At the GGA-PBEsol level, NbAu7 (Im-3m) (remark: doubtful: the cell and its end members may not have kept one structure) shows a mixing enthalpy (reference states: Nb and Au, both in space group Im-3m) of 155.8 meV atom⁻¹.